PBE run on MgSrH4 (space group P4/mmm) finished: cell volume (Z = 1) = 75.33 Å³
r²SCAN+D4 run on SbNF8 (space group Cm) finished: cell volume (20 atoms) = 302.0 Å³